Calculated properties

Na$_2$LiScO$_2$(N$_3$)$_2$ (No. 8) was studied in r²SCANh, where its conventional cell volume (Z = 2) equals 273.8 Å³.
Be$_2$GaTi$_3$ (No. 164) was studied in r²SCAN, where its conventional cell volume equals 82.08 Å³, its number of formula units Z equals 1 and its volume per atom equals 13.68 Å³.
Nb$_2$Cr$_2$CN (No. 99) was studied in PBEsol, where its conventional cell volume (6 atoms) equals 66.53 Å³ and its volume per atom equals 11.09 Å³.
Within r²SCAN, Hf(CN$_2$)$_2$ (No. 15) is found to have a conventional cell volume of 457.0 Å³ and a number of atoms in the cell of 28.
CeCoSiH (P4/nmm) was studied in PBEsol, where its conventional cell volume (8 atoms) equals 110.2 Å³.
BaAg$_2$GeSi (No. 107) was studied in r²SCAN, where its conventional cell volume (10 atoms) equals 223.3 Å³.
V4Ni (C2/m) was studied in PET-OMat-S (machine-learned potential), where its conventional cell volume equals 128.4 Å³ and its number of atoms in the cell equals 10.
Within PET-OMat-S (machine-learned potential), Ta$_2$Co (No. 140) is found to have a conventional cell volume of 186.5 Å³, a number of atoms in the cell of 12 and a volume per atom of 15.54 Å³.
Ta$_2$NbN$_3$ (No. 190) was studied in r²SCAN, where its conventional cell volume equals 136.8 Å³ and its number of formula units Z equals 2.
TaW$_2$C$_2$ (No. 71) was studied in r²SCAN, where its conventional cell volume equals 120.0 Å³ and its number of atoms in the cell equals 10.
BaCuSn$_3$ (No. 107) was studied in HISS, where its conventional cell volume equals 268.1 Å³ and its number of atoms in the cell equals 10.
Ra$_2$SrI$_6$ (No. 71) was studied in r²SCAN, where its conventional cell volume equals 873.4 Å³, its number of formula units Z equals 2 and its volume per atom equals 48.52 Å³.
Within PBEsol, LaCu2BiO2Se2 (P4mm) is found to have a conventional cell volume (Z = 1) of 137.1 Å³.
CdZn$_5$S$_3$Se$_3$ (No. 8) was studied in PBEsol, where its conventional cell volume (Z = 2) equals 520.6 Å³.
LuIrBe$_4$ (No. 216) was studied in r²SCAN, where its conventional cell volume (24 atoms) equals 273.1 Å³.
Within r²SCAN, stishovite (SiO$_2$) is found to have a conventional cell volume (6 atoms) of 46.74 Å³.